formula, space group, functional, real part of the dielectric constant at a wavelength of 633 nm, imaginary dielectric function ε2(633 nm)
Cu2TeS, R3m, r²SCAN, -5.8, 2.6
Mg4RhPtGe2, "P-6m2, hexagonal", r²SCAN, 3.4, 18
BaAuGa, "P-6m2, hexagonal", r²SCAN, -6.4, 11
LaY2Ni2B2N3, "I4/mmm, tetragonal", r²SCAN, 4.2, 4.4
Y2Rh3IrGe4, P-4m2, r²SCAN, 0.69, 16
InMo3Te3, P63/m, r2SCAN+rVV10, 22, 18
Ba3Pd3Zn2, "Cmcm, orthorhombic", r²SCAN, -3.0, 13
LaHfZn17, R3m, r²SCAN, -0.19, 33
HfCoPt2, "I4/mmm, tetragonal", r²SCAN, 9.1, 21
Ca3Zn4Ge2, "C2/m, monoclinic", r²SCAN, -2.6, 20
Ag7Ga5, C2/m, r²SCAN, -19, 20
Ta2B, "I4/mcm, tetragonal", r²SCAN, 6.8, 20
YMg10Ag2, Fmmm, r²SCAN, -13, 22
Ba2RhPt3Ge4, P-4m2, r²SCAN, -7.7, 13
Sr3Rh2Ga4, C2/m, r²SCAN, -4.3, 17
Sc4Mg3Cu, P4/mmm, r²SCAN, -5.9, 13
Hf2W2C3, "C2/m, monoclinic", r²SCAN, 5.2, 14
Ba2PdAu3Al4, "P-4m2, tetragonal", r²SCAN, -10, 15
PrAs, Fm-3m, r2SCAN+rVV10, 7.1, 9.1
YZrRh, "P-62m, hexagonal", r²SCAN, -0.12, 14
LaN2, "C2/c, monoclinic", r²SCAN, 0.23, 1.2
MgAg5, "R32, rhombohedral", r²SCAN, -21, 4.8
LaMg2Pd, "Cmcm, orthorhombic", r²SCAN, -9.2, 21
Ta6RuRh, "I4/mmm, tetragonal", r²SCAN, -6.2, 23